Calculated properties

At the r²SCAN+rVV10 level, rhombohedral K4ZnSb2 in R-3m (element: Zn) shows a field gradient Vzz at Zn of -14.17 10²¹ V/m², an asymmetry η of the gradient at Zn of 0.00, a quadrupole coupling of ⁶⁷Zn of 41.80 MHz and a frequency of ⁶⁷Zn's highest NQR line of 12.54 MHz.